Computed values

* orthorhombic NbVAl (Imma, orthorhombic): r²SCAN (remark: The state that began with all its spins parallel has lost its moments, and lies 11 meV per spin above this order in r2SCAN, which is far less than parallel spins do in the model. So its spins don't follow the model, and none of these values can be relied on) T_CW -319 K